Calculated properties

orthorhombic TlBeB₃O₆ in Pna2₁ / DFT (r2SCAN) / unit cell volume (Z = 4) 532.0 Å³ / volume per atom 12.09 Å³
cubic Mn₂FeSi in F4̄3m / DFT (r2SCAN) / unit cell volume 180.6 Å³ / number of atoms in the cell 16